Computed values

With r2SCAN+rVV10, we obtain for glassy zirconium silicon hafnium lanthanum oxide (Si/(Zr+Si+Hf+La) = 0.26, Hf/(Zr+Si+Hf+La) = 0.17, La/(Zr+Si+Hf+La) = 0.09) (remark: a learned potential made the glass) a Cahill-Pohl minimum thermal conductivity at room temperature of 0.99 W/mK, a high-temperature minimum thermal conductivity (Cahill model) of 1.1 W/mK, a longitudinal sound velocity of 5.35 km/s and a transverse sound velocity vt of 2.86 km/s.
With r2SCAN+rVV10, we obtain for amorphous Zn54Ga23In23 oxide (remark: a learned potential made the glass) a Cahill-Pohl minimum thermal conductivity at room temperature of 0.90 W/mK, a high-temperature minimum thermal conductivity (Cahill model) of 1.0 W/mK, a longitudinal sound velocity of 4.90 km/s and a transverse sound velocity vt of 2.45 km/s.
With r2SCAN+rVV10, we obtain for glassy aluminum zirconium silicon oxide (Zr/(Al+Zr+Si) = 0.35, Si/(Al+Zr+Si) = 0.27) (remark: a learned potential made the glass) a Cahill-Pohl minimum thermal conductivity at room temperature of 1.1 W/mK, a high-temperature minimum thermal conductivity (Cahill model) of 1.3 W/mK, a longitudinal sound velocity of 6.05 km/s and a transverse sound velocity vt of 3.31 km/s.
Calculations on glassy silicon aluminum zirconium oxide (Al/(Si+Al+Zr) = 0.32, Zr/(Si+Al+Zr) = 0.12) with r2SCAN+rVV10 (remark: a learned potential made the glass) yield a Cahill-Pohl minimum thermal conductivity at room temperature of 1.1 W/mK, a high-temperature minimum thermal conductivity (Cahill model) of 1.3 W/mK, a longitudinal sound velocity of 6.05 km/s and a transverse sound velocity vt of 3.49 km/s.
With r2SCAN+rVV10, we obtain for glassy zirconium lead titanium oxide (Pb/(Zr+Pb+Ti) = 0.25, Ti/(Zr+Pb+Ti) = 0.25) (remark: a learned potential made the glass) a Cahill-Pohl minimum thermal conductivity at room temperature of 0.82 W/mK, a high-temperature minimum thermal conductivity (Cahill model) of 0.90 W/mK, a longitudinal sound velocity of 4.59 km/s and a transverse sound velocity vt of 2.40 km/s.
With r2SCAN+rVV10, we obtain for amorphous Sn79Ge16Ga5 oxide (remark: a learned potential made the glass) a Cahill-Pohl minimum thermal conductivity at room temperature of 0.95 W/mK, a high-temperature minimum thermal conductivity (Cahill model) of 1.1 W/mK, a longitudinal sound velocity of 5.15 km/s and a transverse sound velocity vt of 2.63 km/s.
Calculations on glassy Si-C-H-O (19 at.% C, 16 at.% H and 7 at.% O, balance Si, ρ = 2.481 g/cm³) with r2SCAN+rVV10 (remark: a learned potential made the glass) yield a Cahill-Pohl minimum thermal conductivity at room temperature of 1.3 W/mK, a high-temperature minimum thermal conductivity (Cahill model) of 1.8 W/mK, a longitudinal sound velocity of 8.26 km/s and a transverse sound velocity vt of 4.80 km/s.
With r2SCAN+rVV10, we obtain for glassy silicon aluminum lithium barium oxide (Al/(Si+Al+Li+Ba) = 0.29, Li/(Si+Al+Li+Ba) = 0.17, Ba/(Si+Al+Li+Ba) = 0.07) (remark: a learned potential made the glass) a Cahill-Pohl minimum thermal conductivity at room temperature of 1.1 W/mK, a high-temperature minimum thermal conductivity (Cahill model) of 1.2 W/mK, a longitudinal sound velocity of 5.66 km/s and a transverse sound velocity vt of 3.24 km/s.
With r2SCAN+rVV10, we obtain for glassy C:H (9 at.% H, ρ = 2.375 g/cm³) (remark: a learned potential made the glass) a Cahill-Pohl minimum thermal conductivity at room temperature of 1.9 W/mK, a high-temperature minimum thermal conductivity (Cahill model) of 3.8 W/mK, a longitudinal sound velocity of 12.4 km/s and a transverse sound velocity vt of 7.23 km/s.
With r2SCAN+rVV10, we obtain for amorphous Si35Zr15Te50 oxide (remark: a learned potential made the glass) a Cahill-Pohl minimum thermal conductivity at room temperature of 0.71 W/mK, a high-temperature minimum thermal conductivity (Cahill model) of 0.75 W/mK, a longitudinal sound velocity of 3.81 km/s and a transverse sound velocity vt of 2.22 km/s.
With r2SCAN+rVV10, we obtain for glassy SiC₁.₆₃₂ (ρ = 2.324 g/cm³) (remark: a learned potential made the glass) a Cahill-Pohl minimum thermal conductivity at room temperature of 1.5 W/mK, a high-temperature minimum thermal conductivity (Cahill model) of 2.1 W/mK, a longitudinal sound velocity of 9.52 km/s and a transverse sound velocity vt of 5.78 km/s.
Calculations on glassy hafnium silicon aluminum oxide (Si/(Hf+Si+Al) = 0.33, Al/(Hf+Si+Al) = 0.13) with r2SCAN+rVV10 (remark: a learned potential made the glass) yield a Cahill-Pohl minimum thermal conductivity at room temperature of 0.89 W/mK, a high-temperature minimum thermal conductivity (Cahill model) of 0.98 W/mK, a longitudinal sound velocity of 4.71 km/s and a transverse sound velocity vt of 2.59 km/s.
With r2SCAN+rVV10, we obtain for glassy AlHfON (29.6 at.% Al, 9.9 at.% Hf, 53.3 at.% O and 7.3 at.% N) (remark: a learned potential made the glass) a Cahill-Pohl minimum thermal conductivity at room temperature of 1.2 W/mK, a high-temperature minimum thermal conductivity (Cahill model) of 1.5 W/mK, a longitudinal sound velocity of 6.60 km/s and a transverse sound velocity vt of 3.52 km/s.
With r2SCAN+rVV10, we obtain for glassy SiN₀.₆₁₃ (ρ = 2.332 g/cm³) (remark: a learned potential made the glass) a Cahill-Pohl minimum thermal conductivity at room temperature of 1.3 W/mK, a high-temperature minimum thermal conductivity (Cahill model) of 1.6 W/mK, a longitudinal sound velocity of 8.49 km/s and a transverse sound velocity vt of 5.17 km/s.
With r2SCAN+rVV10, we obtain for glassy Ge-Si-O (cation ratio Ge:Si = 50:50) (remark: a learned potential made the glass) a Cahill-Pohl minimum thermal conductivity at room temperature of 0.84 W/mK, a high-temperature minimum thermal conductivity (Cahill model) of 0.91 W/mK, a longitudinal sound velocity of 4.63 km/s and a transverse sound velocity vt of 2.81 km/s.
Calculations on glassy IGTO (In:Sn:Ga = 41:40:19) with r2SCAN+rVV10 (remark: a learned potential made the glass) yield a Cahill-Pohl minimum thermal conductivity at room temperature of 0.93 W/mK, a high-temperature minimum thermal conductivity (Cahill model) of 1.0 W/mK, a longitudinal sound velocity of 5.08 km/s and a transverse sound velocity vt of 2.59 km/s.
Calculations on glassy Se-As-Ge-Sb (31 at.% As, 12 at.% Ge and 9 at.% Sb, balance Se) with r2SCAN+rVV10 (remark: a learned potential made the glass; its conductivities tend to be high) yield a Cahill-Pohl minimum thermal conductivity at room temperature of 0.27 W/mK, a high-temperature minimum thermal conductivity (Cahill model) of 0.27 W/mK, a longitudinal sound velocity of 2.27 km/s and a transverse sound velocity vt of 1.20 km/s.
Calculations on glassy hafnium scandium oxide (Sc/(Hf+Sc) = 0.47) with r2SCAN+rVV10 (remark: a learned potential made the glass) yield a Cahill-Pohl minimum thermal conductivity at room temperature of 1.0 W/mK, a high-temperature minimum thermal conductivity (Cahill model) of 1.2 W/mK, a longitudinal sound velocity of 5.44 km/s and a transverse sound velocity vt of 2.84 km/s.
With r2SCAN+rVV10, we obtain for glassy Te-Si-Sb (37 at.% Si and 20 at.% Sb, balance Te) (remark: a learned potential made the glass; its conductivities tend to be high) a Cahill-Pohl minimum thermal conductivity at room temperature of 0.30 W/mK, a high-temperature minimum thermal conductivity (Cahill model) of 0.31 W/mK, a longitudinal sound velocity of 2.64 km/s and a transverse sound velocity vt of 1.47 km/s.
Calculations on glassy SiZrMgON (20.8 at.% Si, 8 at.% Zr, 7.6 at.% Mg, 60.4 at.% O and 3.2 at.% N) with r2SCAN+rVV10 (remark: a learned potential made the glass) yield a Cahill-Pohl minimum thermal conductivity at room temperature of 1.1 W/mK, a high-temperature minimum thermal conductivity (Cahill model) of 1.3 W/mK, a longitudinal sound velocity of 5.99 km/s and a transverse sound velocity vt of 3.40 km/s.
Calculations on glassy S-Sb-Se-Ge (35 at.% Sb, 8 at.% Se and 7 at.% Ge, balance S) with r2SCAN+rVV10 (remark: a learned potential made the glass; its conductivities tend to be high) yield a Cahill-Pohl minimum thermal conductivity at room temperature of 0.30 W/mK, a high-temperature minimum thermal conductivity (Cahill model) of 0.30 W/mK, a longitudinal sound velocity of 2.44 km/s and a transverse sound velocity vt of 1.33 km/s.
With r2SCAN+rVV10, we obtain for glassy Si:H (43 at.% H, ρ = 1.769 g/cm³) (remark: a learned potential made the glass) a Cahill-Pohl minimum thermal conductivity at room temperature of 0.96 W/mK, a high-temperature minimum thermal conductivity (Cahill model) of 1.1 W/mK, a longitudinal sound velocity of 5.61 km/s and a transverse sound velocity vt of 3.25 km/s.
With r2SCAN+rVV10, we obtain for amorphous N50Si40H10 at 2.869 g/cm³ (remark: a learned potential made the glass) a Cahill-Pohl minimum thermal conductivity at room temperature of 1.6 W/mK, a high-temperature minimum thermal conductivity (Cahill model) of 2.5 W/mK, a longitudinal sound velocity of 9.95 km/s and a transverse sound velocity vt of 5.82 km/s.
With r2SCAN+rVV10, we obtain for glassy indium zinc gallium tin oxide (Zn/(In+Zn+Ga+Sn) = 0.16, Ga/(In+Zn+Ga+Sn) = 0.11, Sn/(In+Zn+Ga+Sn) = 0.07) (remark: a learned potential made the glass) a Cahill-Pohl minimum thermal conductivity at room temperature of 0.92 W/mK, a high-temperature minimum thermal conductivity (Cahill model) of 1.0 W/mK, a longitudinal sound velocity of 5.09 km/s and a transverse sound velocity vt of 2.55 km/s.
With r2SCAN+rVV10, we obtain for glassy niobium titanium gallium oxide (Ti/(Nb+Ti+Ga) = 0.27, Ga/(Nb+Ti+Ga) = 0.15) (remark: a learned potential made the glass) a Cahill-Pohl minimum thermal conductivity at room temperature of 0.91 W/mK, a high-temperature minimum thermal conductivity (Cahill model) of 1.0 W/mK, a longitudinal sound velocity of 4.88 km/s and a transverse sound velocity vt of 2.68 km/s.
Calculations on glassy AsSb₂Te₂ with r2SCAN+rVV10 (remark: a learned potential made the glass; its conductivities tend to be high) yield a Cahill-Pohl minimum thermal conductivity at room temperature of 0.26 W/mK, a high-temperature minimum thermal conductivity (Cahill model) of 0.27 W/mK, a longitudinal sound velocity of 2.36 km/s and a transverse sound velocity vt of 1.28 km/s.
With r2SCAN+rVV10, we obtain for glassy Se-Sb (15 at.% Sb, balance Se) (remark: a learned potential made the glass; its conductivities tend to be high) a Cahill-Pohl minimum thermal conductivity at room temperature of 0.23 W/mK, a high-temperature minimum thermal conductivity (Cahill model) of 0.23 W/mK, a longitudinal sound velocity of 2.02 km/s and a transverse sound velocity vt of 1.06 km/s.
With r2SCAN+rVV10, we obtain for glassy titanium hafnium lanthanum oxide (Hf/(Ti+Hf+La) = 0.3, La/(Ti+Hf+La) = 0.2) (remark: a learned potential made the glass) a Cahill-Pohl minimum thermal conductivity at room temperature of 0.97 W/mK, a high-temperature minimum thermal conductivity (Cahill model) of 1.1 W/mK, a longitudinal sound velocity of 5.29 km/s and a transverse sound velocity vt of 2.72 km/s.
With r2SCAN+rVV10, we obtain for glassy hafnium silicon aluminum oxide (Si/(Hf+Si+Al) = 0.27, Al/(Hf+Si+Al) = 0.15) (remark: a learned potential made the glass) a Cahill-Pohl minimum thermal conductivity at room temperature of 0.92 W/mK, a high-temperature minimum thermal conductivity (Cahill model) of 1.0 W/mK, a longitudinal sound velocity of 4.79 km/s and a transverse sound velocity vt of 2.59 km/s.
Calculations on glassy B₀.₂₉₁C₀.₇₀₉:H (14 at.% H, ρ = 2.478 g/cm³) with r2SCAN+rVV10 (remark: a learned potential made the glass) yield a Cahill-Pohl minimum thermal conductivity at room temperature of 1.9 W/mK, a high-temperature minimum thermal conductivity (Cahill model) of 4.3 W/mK, a longitudinal sound velocity of 12.9 km/s and a transverse sound velocity vt of 7.54 km/s.
With r2SCAN+rVV10, we obtain for glassy ITZO (Sn:In:Zn = 52:38:10) (remark: a learned potential made the glass) a Cahill-Pohl minimum thermal conductivity at room temperature of 0.92 W/mK, a high-temperature minimum thermal conductivity (Cahill model) of 1.0 W/mK, a longitudinal sound velocity of 5.05 km/s and a transverse sound velocity vt of 2.56 km/s.
Calculations on glassy aluminum hafnium titanium oxide (Hf/(Al+Hf+Ti) = 0.39, Ti/(Al+Hf+Ti) = 0.05) with r2SCAN+rVV10 (remark: a learned potential made the glass) yield a Cahill-Pohl minimum thermal conductivity at room temperature of 1.1 W/mK, a high-temperature minimum thermal conductivity (Cahill model) of 1.3 W/mK, a longitudinal sound velocity of 5.75 km/s and a transverse sound velocity vt of 3.10 km/s.